LiSrTa2O6(OH) (Ama2) was studied in r2SCAN meta-GGA, where its unit-cell volume equals 575.5 Å³, its number of atoms in the cell equals 48 and its volume per atom equals 11.99 Å³.